Calculated properties

monoclinic Cu$_2$SSc$_2$SeTe$_2$ (C2, monoclinic) was studied in r²SCAN, where its mean Sc-site bond distance (CN = 4) equals 2.769 Å.